KTlPb2Cl8 (P2/m); r2SCAN+rVV10; volume of the unit cell: 367.1 Å³; number of atoms in the cell: 12
In₆ReO₁₂ (R3̄, rhombohedral); HSE06 hybrid DFT; volume of the unit cell (hexagonal axes, Z = 3): 698.2 Å³
Mg₂Cd₂HgTe₅ (Imm2, orthorhombic); r2SCAN meta-GGA; volume of the unit cell: 693.9 Å³; number of formula units Z: 2
Ba₄B₁₁O₂₀F (Cmc2₁, orthorhombic); r2SCAN+D4; volume of the unit cell (144 atoms): 1728 Å³; volume per atom: 12.00 Å³
CaTe3 (Im-3m); DFT (PBEsol); volume of the unit cell: 254.2 Å³; number of formula units Z: 2; volume per atom: 31.78 Å³
Sc₂AsTe (C2/m, monoclinic); r2SCAN meta-GGA; volume of the unit cell (8 atoms): 183.5 Å³
Bi2GeTe5 (P-1); r2SCAN+rVV10; volume of the unit cell: 1133 Å³; number of atoms in the cell: 32
Ba4Ag3Ge20 (Pm-3n); vdW-DF-cx; volume of the unit cell (Z = 2): 1270 Å³